DFT results

double perovskite Ba₂ErBiO₆ by r2SCAN => unit cell volume (40 atoms) 633.7 Å³
AgCuMgAlSe4 (space group I-4) by r²SCAN+rVV10 => unit cell volume (16 atoms) 378.1 Å³
CdSb2 (space group I4122) by PBEsol => unit cell volume 367.3 Å³, number of formula units Z 4, volume per atom 30.61 Å³
V7S12 (space group C2/m) by r2SCAN => unit cell volume 811.3 Å³, number of atoms in the cell 38, volume per atom 21.35 Å³
monoclinic InGaO₃ (space group Cm, no. 8) by r2SCAN => unit cell volume 241.9 Å³, number of atoms in the cell 20
cubic Pd₇Au (space group Fm3̄m, no. 225) by optB88-vdW => unit cell volume (32 atoms) 504.4 Å³, volume per atom 15.76 Å³
cubic HfMnRhFe (space group F4̄3m, no. 216) by SevenNet-l3i5 (machine-learned potential) => unit cell volume (Z = 4) 238.4 Å³
hexagonal tantalum diboride by PET-OMat-S (machine-learned potential) => unit cell volume 27.65 Å³, number of atoms in the cell 3
trigonal TaSi₅CGe₅ (space group P3m1, no. 156) by r2SCAN => unit cell volume 238.2 Å³, number of atoms in the cell 12, volume per atom 19.85 Å³
tetragonal Cu₂AgAl₃ (space group P4/mmm, no. 123) by r2SCAN => unit cell volume (Z = 1) 85.05 Å³
tetragonal Cd₂SiO₄ (cadmium orthosilicate) (space group I4̄2d, no. 122) by PBEsol => unit cell volume (Z = 4) 384.9 Å³, volume per atom 13.75 Å³
orthorhombic SrIrIn (space group Pnma, no. 62) by r2SCAN => unit cell volume 285.3 Å³, number of formula units Z 4
triclinic K₂Pu₃O₈(SeO₃)₂ (space group P1̄, no. 2) by r²SCAN+U => unit cell volume 353.6 Å³, number of atoms in the cell 21
hexagonal Lu₂AsTe (space group P6₃/mmc, no. 194) by HSE12 => unit cell volume (Z = 2) 201.9 Å³, volume per atom 25.24 Å³
trigonal TiSn₂SSe₅ (space group P3m1, no. 156) by rev-vdW-DF2 => unit cell volume (Z = 1) 219.8 Å³
monoclinic Y₂Ge₂Te₇ (space group C2/m, no. 12) by PBEsol => unit cell volume 747.8 Å³, number of formula units Z 2